Simulation summary

Al4As3Sb (Cm), +1.5% biaxial strain in the (010) plane by HSE06@PBE => calculated lowest direct band-gap energy E_dir 1.551 eV
ordered GaAs0.75Sb0.25 (No. 121) by hybrid DFT (HSE06) => calculated lowest direct band-gap energy E_dir 1.072 eV [experiment: GaAs0.75Sb0.25 (alloy, F-43m): band gap 1.08 eV (film, 300 K, photoemission)]
CuAu-I Ga0.5Al0.5As, uniaxial [001] strain of +1.6% by HSE06@PBE => calculated lowest direct band-gap energy E_dir 1.788 eV
AlBN2 (P3m1), -2.4% biaxial strain in the (10-10) plane by hybrid DFT (HSE06) => calculated lowest direct band-gap energy E_dir 6.614 eV